orthorhombic TlFeF3 [Cmmm] was studied in r²SCAN+U, where its atomic volume equals 14.6 Å³ per atom.

hexagonal W2Ni3Be [P6_3/mmc] was studied in DFT-PBE, where its D_calc equals 12.97 g/cm3, its ΔE vs. competing phases equals 78 meV atom⁻¹, its E_coh equals 5.93 eV per atom and its D(EF) equals 1.12 per eV per atom.

MgMoO4 [C2/m] was studied in r²SCAN+U, where its atomic volume equals 19.2 Å³ per atom.

Within r²SCAN+rVV10, LuCuCd2Se4 [P3m1] is found to have an atomic volume of 25.1 Å³ per atom.

Within DFT-PBEsol, Na3Au [Cmme] is found to have an E_form of -0.14 eV per atom.

orthorhombic Ba3SnO4(O2) [Cmmm] was studied in DFT-HSE06, where its computed smallest direct band-gap energy Eg,dir equals 4.30 eV, its D_calc equals 6.26 g/cm3 and its ΔE vs. competing phases equals 36 meV atom⁻¹.

monoclinic Ba8Bi2P3I [C2] was studied in r²SCANh, where its computed smallest direct band-gap energy Eg,dir equals 1.79 eV and its D_calc equals 5.30 g/cm3.

tetragonal Re3BeAlSi4 [I4mm] was studied in DFT-HSE06, where its E_form equals -0.54 eV per atom.